Calculated properties

hybrid DFT (HSE06) run on β-ZnP2O6 finished: unit-cell volume (72 atoms) = 994.3 Å³
DFT (PBEsol) run on Ba2ZrTiO6 (space group #225) finished: cell volume = 540.5 Å³, number of formula units Z = 4
DFT (PBE) run on Au10SnBi (space group #5) finished: unit cell volume = 465.3 Å³, number of atoms in the cell = 24
DFT (r2SCAN) run on W3MnB4 (space group #25) finished: unit cell volume = 79.60 Å³, number of formula units Z = 1, volume per atom = 9.950 Å³
PBE+U run on LaSmCr2O6 (space group #26) finished: unit cell volume (20 atoms) = 240.6 Å³, volume per atom = 12.03 Å³
DFT (LDA) run on SrAg2Zn2 (space group #139) finished: unit cell volume = 199.6 Å³, number of atoms in the cell = 10
DFT (r2SCAN) run on Zr2GaC (space group #194) finished: unit cell volume (8 atoms) = 136.2 Å³
DFT (r2SCAN) run on NbTiSiGe3 (space group #5) finished: cell volume = 186.9 Å³, number of formula units Z = 2